crystal  space group  system  method  result
HgB2C8N8  P-3m1  -1.5% biaxial strain in the (0001) plane  r2SCAN+D3(BJ)  min. optical phonon freq. at Γ (imag. as negative) -27.00 cm-1
Ce3 Ge1 O8  #121  -  r2SCAN meta-GGA  ΔHf -3.19 eV atom⁻¹